Simulation summary

formula & space group & theory & remark & compression modulus [GPa] & measured \\
\hline
ordered Sr$_{0.75}$Ca$_{0.25}$O & No. 221 & r2SCAN & - & 98 & - \\
Rh & - & r2SCAN+rVV10 & - & 295 & bulk modulus = 282 GPa (298 K) \\
NaLi$_2$LaBi$_2$ & No. 164 & PBEsol & - & 37 & - \\
NaAgS$_5$ & No. 13 & r2SCAN & - & 18 & - \\
D019 Mn$_3$Ga & - & MACE-MPA-0 (machine-learned potential) & - & 83 & - \\
WBO$_3$ & No. 182 & r2SCAN+U & - & 199 & - \\
Al$_5$As$_3$Se$_3$ & No. 25 & r2SCAN & - & 52 & - \\
ScNiRhSi$_3$ & No. 139 & r2SCAN & - & 160 & - \\
Cs$_2$Li$_4$Br$_3$Cl$_3$ & No. 23 & PET-OMAD-S (machine-learned potential) & - & 20 & - \\
YScW$_2$N$_6$ & No. 15 & r2SCAN & - & 125 & - \\
Ni5Ir & Amm2 & r2SCAN & - & 231 & - \\
LiCuInAlSe$_4$ & No. 82 & HISS & - & 51 & - \\
Ca2SnF8 & C2/m & SevenNet-0 (machine-learned potential) & - & 57 & - \\
RbLiZnSe2 & I-4m2 & SevenNet-0 (machine-learned potential) & - & 21 & - \\
In$_3$Ga$_2$AlSb$_6$ & No. 25 & PET-OMat-S (machine-learned potential) & - & 40 & - \\
HoRuGe & No. 62 & r2SCAN & - & 136 & - \\
TiTaSi & Fmmm & r2SCAN & - & 189 & - \\
LuNi$_2$B$_2$C & No. 139 & r2SCAN, Reuss's bound at 300 K & - & 195 & - \\
Cu$_9$CoO$_5$ & No. 13 & r2SCAN+rVV10 & - & 125 & - \\
TaMo$_6$ & No. 69 & PET-MAD-S 1.6 (machine-learned potential) & - & 174 & - \\
ScRu$_2$Ge & No. 123 & r2SCAN & - & 199 & - \\
Pd$_3$Se$_2$ & No. 155 & r2SCAN & - & 98 & - \\
MgTaRh$_2$ & No. 123 & SevenNet-0 (machine-learned potential) & doubtful: it relaxed to a cell whose proportions differ from the given one's by over 8% & 113 & - \\
SrLa5 & P4/mmm & r2SCAN & - & 20 & - \\